First-principles data

HSE06 predicts that ordered CuGaSe1.5S0.5 (C2) has a mean separation ⟨d⟩ between selenium and its 4 closest neighbors of 2.433 angstrom and a mean separation ⟨d⟩ between sulfur and its 4 closest neighbors of 2.312 angstrom.